Calculated properties

crystal; symmetry; theory; result
Sr2RhZn; R3m; r2SCAN meta-GGA; "volume of the unit cell (hexagonal axes) 390.4 Å³; number of formula units Z 3; volume per atom 32.53 Å³"
La2GaAl2Pb; P-6m2; GGA-PBEsol; unit cell volume (Z = 1) 151.7 Å³
Zr3ZnN; Cmcm; r2SCAN meta-GGA; volume of the unit cell (Z = 4) 342.0 Å³
BaCaYAsO6; F-43m; MACE-MPA-0 (machine-learned potential); "cell volume 546.0 Å³; number of atoms in the cell 40"
InGa5PAs5; P1; GGA-PBEsol; unit cell volume (Z = 1) 276.8 Å³
ZnCdSn2As2P2; P1; PET-OMat-S (machine-learned potential); "cell volume V 209.9 Å³; number of formula units Z 1"
CrMoP2; P-3m1; PET-OMat-S (machine-learned potential); cell volume V (4 atoms) 54.05 Å³
BaSi; Cmcm; PET-OMat-S (machine-learned potential); "unit-cell volume 255.9 Å³; number of atoms in the cell 8"
Hg2TeS; Imma; PET-MAD-S 1.6 (machine-learned potential); "unit cell volume 621.2 Å³; number of formula units Z 4"
Ti4ZrSiN2; P-6m2; BEEF-vdW; "unit-cell volume 110.1 Å³; number of atoms in the cell 8"
27R-SiC; -; PET-MAD-S 1.6 (machine-learned potential); cell volume V (hexagonal axes, 54 atoms) 559.2 Å³
AlNbSe4Br4; P-1; r2SCAN+rVV10; "unit-cell volume 566.8 Å³; number of formula units Z 2"
rocksalt SrTe; -; GGA-PBEsol; "unit cell volume 288.3 Å³; number of atoms in the cell 8"
LaScP2O2N4; C2/c; HSE06 hybrid DFT; "unit cell volume 468.4 Å³; number of atoms in the cell 40"
Na2PtGa; P63/mmc; r2SCAN+rVV10; "unit-cell volume 162.5 Å³; number of formula units Z 2"
Hg2Zn2SeTe3; P3m1; r2SCAN meta-GGA; "volume of the conventional unit cell 243.9 Å³; number of formula units Z 1"